Simulation summary

[r2SCAN+U] MgCo₂(PO₄)₂ in P2₁/c, at 300 K: κph = 4.7 W/m·K, lattice contribution to thermal conductivity in the isotopically pure limit = 4.7 W/m·K, phonon thermal conductivity κph in grains of size 100 nm = 3.5 W/m·K, lattice thermal diffusivity = 2.1 mm²/s, CV = 2.25 MJ/(m³ K), heat-capacity-weighted anharmonic linewidth-to-frequency ratio in percent = 1.8
[r2SCAN] Sr₂TcO₄ in I4/mmm, at 300 K: κph = 5.9 W/m·K, lattice contribution to thermal conductivity in the isotopically pure limit = 5.9 W/m·K, phonon thermal conductivity κph in grains of size 100 nm = 4.2 W/m·K, lattice thermal diffusivity = 2.4 mm²/s, CV = 2.44 MJ/(m³ K), heat-capacity-weighted anharmonic linewidth-to-frequency ratio in percent = 2.7